Simulation summary

YScInN3 (I4mm, No. 107)
functional: DFT-PBEsol
Debye temperature from elastic wave velocities: 589.5 K

TiNiGe (P-6m2, No. 187)
functional: DFT-HSE06
Debye temperature from elastic wave velocities: 472.0 K